First-principles data

r2SCAN+U run on Ag₂MgCoF₆ (P2₁/c, monoclinic) finished: Ag 4d PDOS per atom integrated over occupied states = 10, VBM-referenced center of mass of the occupied Ag 4d partial DOS = -0.74 eV, Co 3d PDOS per atom integrated over occupied states = 7.1, VBM-referenced center of mass of the occupied Co 3d partial DOS = -2.14 eV, F 2p PDOS per atom integrated over occupied states = 5.8, VBM-referenced center of mass of the occupied F 2p partial DOS = -4.00 eV
DFT-r2SCAN run on LaY₄Sc (C2/m, monoclinic) finished: La 5d PDOS per atom integrated over occupied states = 2.7, DOS-weighted average of E − E_F over occupied La 5d states = -1.00 eV, La 4f PDOS per atom integrated over occupied states = 0.1, DOS-weighted average of E − E_F over occupied La 4f states = -0.51 eV, Y 4d PDOS per atom integrated over occupied states = 2.0, DOS-weighted average of E − E_F over occupied Y 4d states = -0.88 eV
DFT-r2SCAN run on Na₂PbP₂O₇ (P1̄, triclinic) finished: Pb 6s PDOS per atom integrated over occupied states = 1.8, VBM-referenced center of mass of the occupied Pb 6s partial DOS = -4.91 eV, Pb 6p PDOS per atom integrated over occupied states = 0.9, VBM-referenced center of mass of the occupied Pb 6p partial DOS = -3.40 eV, P 3p PDOS per atom integrated over occupied states = 1.1, VBM-referenced center of mass of the occupied P 3p partial DOS = -5.11 eV
DFT-r2SCAN run on Rb₃KCd₂H₈ (P3̄m1, trigonal) finished: H 1s PDOS per atom integrated over occupied states = 1.6, VBM-referenced center of mass of the occupied H 1s partial DOS = -1.12 eV
r2SCAN+rVV10 run on BaSeS (Cccm) finished: Ba 5p PDOS per atom integrated over occupied states = 6.0, VBM-referenced center of mass of the occupied Ba 5p partial DOS = -12.48 eV, Se 4p PDOS per atom integrated over occupied states = 4.7, VBM-referenced center of mass of the occupied Se 4p partial DOS = -2.20 eV, S 3p PDOS per atom integrated over occupied states = 4.9, VBM-referenced center of mass of the occupied S 3p partial DOS = -2.33 eV
DFT-r2SCAN run on Sc₂Zn₂Ga (P4/mbm, tetragonal) finished: Ga 4p PDOS per atom integrated over occupied states = 3.2, DOS-weighted average of E − E_F over occupied Ga 4p states = -2.34 eV
DFT-r2SCAN run on Ag₄CdSi₂S₇ (Cc, monoclinic) finished: Ag 4d PDOS per atom integrated over occupied states = 9.9, VBM-referenced center of mass of the occupied Ag 4d partial DOS = -3.02 eV, Cd 4d PDOS per atom integrated over occupied states = 10, VBM-referenced center of mass of the occupied Cd 4d partial DOS = -8.53 eV, Si 3p PDOS per atom integrated over occupied states = 2.2, S 3p PDOS per atom integrated over occupied states = 4.8
r2SCAN+rVV10 run on C₈H₈CuN₄NaO₂Se₄ (P2₁/c, monoclinic) finished: Cu 3d PDOS per atom integrated over occupied states = 9.5, VBM-referenced center of mass of the occupied Cu 3d partial DOS = -3.67 eV, C 2p PDOS per atom integrated over occupied states = 2.4, VBM-referenced center of mass of the occupied C 2p partial DOS = -6.08 eV, O 2p PDOS per atom integrated over occupied states = 5.0, VBM-referenced center of mass of the occupied O 2p partial DOS = -5.49 eV
DFT-r2SCAN run on HfZr2NiAg2Al3 (Amm2) finished: Hf 5d PDOS per atom integrated over occupied states = 3.0, DOS-weighted average of E − E_F over occupied Hf 5d states = -2.13 eV, Zr 4d PDOS per atom integrated over occupied states = 3.1, DOS-weighted average of E − E_F over occupied Zr 4d states = -1.89 eV, Ni 3d PDOS per atom integrated over occupied states = 8.8, DOS-weighted average of E − E_F over occupied Ni 3d states = -2.52 eV
DFT-r2SCAN run on Pb₄CmF₁₁ (R3m, rhombohedral) finished: Pb 6s PDOS per atom integrated over occupied states = 1.9, VBM-referenced center of mass of the occupied Pb 6s partial DOS = -4.53 eV, Pb 6p PDOS per atom integrated over occupied states = 0.7, VBM-referenced center of mass of the occupied Pb 6p partial DOS = -3.58 eV, number of electrons in occupied 6d states per curium atom = 0.9, occupied Cm 6d band center relative to the VBM = -3.83 eV
DFT-r2SCAN run on Ta₅B₂P (I4/mcm, tetragonal) finished: Ta 5d PDOS per atom integrated over occupied states = 4.0, DOS-weighted average of E − E_F over occupied Ta 5d states = -3.03 eV, B 2p PDOS per atom integrated over occupied states = 2.6, DOS-weighted average of E − E_F over occupied B 2p states = -4.04 eV, P 3p PDOS per atom integrated over occupied states = 3.5, DOS-weighted average of E − E_F over occupied P 3p states = -5.61 eV
DFT-r2SCAN run on MgIn₄Ga₄ (I4/mmm, tetragonal) finished: Ga 4p PDOS per atom integrated over occupied states = 1.8, DOS-weighted average of E − E_F over occupied Ga 4p states = -3.86 eV
r2SCAN+rVV10 run on NaAgPo (P4/nmm) finished: Ag 4d PDOS per atom integrated over occupied states = 9.9, VBM-referenced center of mass of the occupied Ag 4d partial DOS = -4.36 eV, Po 6p PDOS per atom integrated over occupied states = 5.0, VBM-referenced center of mass of the occupied Po 6p partial DOS = -2.38 eV
DFT-r2SCAN run on Sc₃WFe₈ (R3m, rhombohedral) finished: Sc 3d PDOS per atom integrated over occupied states = 2.0, DOS-weighted average of E − E_F over occupied Sc 3d states = -1.89 eV, W 5d PDOS per atom integrated over occupied states = 5.0, DOS-weighted average of E − E_F over occupied W 5d states = -2.55 eV, Fe 3d PDOS per atom integrated over occupied states = 6.8, DOS-weighted average of E − E_F over occupied Fe 3d states = -2.44 eV
r2SCAN+rVV10 run on SrUHfS₆ (P3̄1c, trigonal) finished: U 6d PDOS per atom integrated over occupied states = 2.9, U 5f PDOS per atom integrated over occupied states = 2.8, VBM-referenced center of mass of the occupied U 5f partial DOS = -1.00 eV, Hf 5d PDOS per atom integrated over occupied states = 2.6, S 3p PDOS per atom integrated over occupied states = 4.6, VBM-referenced center of mass of the occupied S 3p partial DOS = -1.70 eV
r2SCAN+rVV10 run on BaAg₄Br₆ (I4̄2m, tetragonal) finished: Ag 4d PDOS per atom integrated over occupied states = 9.9, VBM-referenced center of mass of the occupied Ag 4d partial DOS = -2.43 eV, Ba 5p PDOS per atom integrated over occupied states = 6.0, VBM-referenced center of mass of the occupied Ba 5p partial DOS = -12.33 eV, Br 4p PDOS per atom integrated over occupied states = 5.6, VBM-referenced center of mass of the occupied Br 4p partial DOS = -2.43 eV
DFT-r2SCAN run on Ca2PdCu3Sn4 (P-4m2) finished: Pd 4d PDOS per atom integrated over occupied states = 9.4, DOS-weighted average of E − E_F over occupied Pd 4d states = -3.35 eV, Cu 3d PDOS per atom integrated over occupied states = 9.8, DOS-weighted average of E − E_F over occupied Cu 3d states = -3.33 eV, Sn 5s PDOS per atom integrated over occupied states = 1.6, DOS-weighted average of E − E_F over occupied Sn 5s states = -7.52 eV
DFT-r2SCAN run on Sc3Au (Pnma) finished: Sc 3d PDOS per atom integrated over occupied states = 1.9, DOS-weighted average of E − E_F over occupied Sc 3d states = -1.31 eV, Au 5d PDOS per atom integrated over occupied states = 9.5, DOS-weighted average of E − E_F over occupied Au 5d states = -5.24 eV
DFT-r2SCAN run on SrNiCuGa (R3m) finished: Ni 3d PDOS per atom integrated over occupied states = 9.0, DOS-weighted average of E − E_F over occupied Ni 3d states = -1.63 eV, Cu 3d PDOS per atom integrated over occupied states = 9.7, DOS-weighted average of E − E_F over occupied Cu 3d states = -3.33 eV, Ga 4s PDOS per atom integrated over occupied states = 1.4, DOS-weighted average of E − E_F over occupied Ga 4s states = -6.87 eV
DFT-r2SCAN run on quaternary Heusler TiFeCoSn finished: Sn 5s PDOS per atom integrated over occupied states = 1.3, DOS-weighted average of E − E_F over occupied Sn 5s states = -8.97 eV, Sn 5p PDOS per atom integrated over occupied states = 3.2, DOS-weighted average of E − E_F over occupied Sn 5p states = -4.12 eV
DFT-r2SCAN run on K₃YSc₂S₆ (C2/m, monoclinic) finished: K 3p PDOS per atom integrated over occupied states = 6.0, VBM-referenced center of mass of the occupied K 3p partial DOS = -13.08 eV, Y 4d PDOS per atom integrated over occupied states = 1.8, Sc 3d PDOS per atom integrated over occupied states = 1.5, S 3p PDOS per atom integrated over occupied states = 5.0, VBM-referenced center of mass of the occupied S 3p partial DOS = -1.67 eV
DFT-r2SCAN run on germanium (P4₃2₁2, tetragonal) finished: Ge 4s PDOS per atom integrated over occupied states = 1.4, VBM-referenced center of mass of the occupied Ge 4s partial DOS = -8.33 eV, Ge 4p PDOS per atom integrated over occupied states = 2.6, VBM-referenced center of mass of the occupied Ge 4p partial DOS = -3.21 eV
r2SCAN+U run on TlAgNpCl₆ (P3̄1c, trigonal) finished: Tl 6s PDOS per atom integrated over occupied states = 2.0, VBM-referenced center of mass of the occupied Tl 6s partial DOS = -3.40 eV, Tl 6p PDOS per atom integrated over occupied states = 0.6, Ag 4d PDOS per atom integrated over occupied states = 9.9, VBM-referenced center of mass of the occupied Ag 4d partial DOS = -1.56 eV, Np 6d PDOS per atom integrated over occupied states = 2.1
r2SCAN+rVV10 run on Rb3AcTh2Te6 (C2/m) finished: Rb 4p PDOS per atom integrated over occupied states = 6.0, DOS-weighted average of E − E_F over occupied Rb 4p states = -12.86 eV, Ac 6d PDOS per atom integrated over occupied states = 2.1, Ac 5f PDOS per atom integrated over occupied states = 0.4, DOS-weighted average of E − E_F over occupied Ac 5f states = -4.15 eV, Th 6d PDOS per atom integrated over occupied states = 2.6
DFT-r2SCAN run on Na3YSc2Se6 (C2/m) finished: Y 4d PDOS per atom integrated over occupied states = 1.8, Sc 3d PDOS per atom integrated over occupied states = 1.6, Se 4p PDOS per atom integrated over occupied states = 4.9, VBM-referenced center of mass of the occupied Se 4p partial DOS = -1.92 eV
r2SCAN+rVV10 run on C6H4Cl2CoN2 (Pnma) finished: H 1s PDOS per atom integrated over occupied states = 0.7, VBM-referenced center of mass of the occupied H 1s partial DOS = -6.42 eV, Cl 3p PDOS per atom integrated over occupied states = 5.6, VBM-referenced center of mass of the occupied Cl 3p partial DOS = -2.85 eV
r2SCAN+rVV10 run on Rb2PdI2Br2 (Pmm2) finished: Rb 4p PDOS per atom integrated over occupied states = 6.0, VBM-referenced center of mass of the occupied Rb 4p partial DOS = -9.87 eV, Pd 4d PDOS per atom integrated over occupied states = 9.1, VBM-referenced center of mass of the occupied Pd 4d partial DOS = -1.61 eV, I 5p PDOS per atom integrated over occupied states = 5.4, VBM-referenced center of mass of the occupied I 5p partial DOS = -1.49 eV
DFT-r2SCAN run on LaYRh₄Si₄ (P4/mmm, tetragonal) finished: La 5d PDOS per atom integrated over occupied states = 2.2, DOS-weighted average of E − E_F over occupied La 5d states = -3.07 eV, La 4f PDOS per atom integrated over occupied states = 0.2, DOS-weighted average of E − E_F over occupied La 4f states = -2.29 eV, Y 4d PDOS per atom integrated over occupied states = 2.1, DOS-weighted average of E − E_F over occupied Y 4d states = -2.87 eV
DFT-r2SCAN run on La₃ScIr₈ (R3m, rhombohedral) finished: La 5d PDOS per atom integrated over occupied states = 2.3, DOS-weighted average of E − E_F over occupied La 5d states = -3.12 eV, La 4f PDOS per atom integrated over occupied states = 0.3, DOS-weighted average of E − E_F over occupied La 4f states = -2.06 eV, Sc 3d PDOS per atom integrated over occupied states = 1.7, DOS-weighted average of E − E_F over occupied Sc 3d states = -2.51 eV
DFT-r2SCAN run on Hf2CTe (R3m) finished: Hf 5d PDOS per atom integrated over occupied states = 3.0, C 2p PDOS per atom integrated over occupied states = 3.3, DOS-weighted average of E − E_F over occupied C 2p states = -3.99 eV, Te 5s PDOS per atom integrated over occupied states = 1.6, DOS-weighted average of E − E_F over occupied Te 5s states = -12.92 eV, Te 5p PDOS per atom integrated over occupied states = 4.3
r2SCAN+rVV10 run on BiSnBS₄ (P2₁, monoclinic) finished: Bi 6s PDOS per atom integrated over occupied states = 1.9, VBM-referenced center of mass of the occupied Bi 6s partial DOS = -10.33 eV, Bi 6p PDOS per atom integrated over occupied states = 2.2, Sn 5s PDOS per atom integrated over occupied states = 1.9, VBM-referenced center of mass of the occupied Sn 5s partial DOS = -5.13 eV, Sn 5p PDOS per atom integrated over occupied states = 1.7
DFT-r2SCAN run on TlZn₄Sb₃O₁₂ (R3, rhombohedral) finished: Tl 6s PDOS per atom integrated over occupied states = 1.9, VBM-referenced center of mass of the occupied Tl 6s partial DOS = -2.60 eV, Tl 6p PDOS per atom integrated over occupied states = 0.6, VBM-referenced center of mass of the occupied Tl 6p partial DOS = -3.21 eV, Zn 3d PDOS per atom integrated over occupied states = 9.9, VBM-referenced center of mass of the occupied Zn 3d partial DOS = -4.58 eV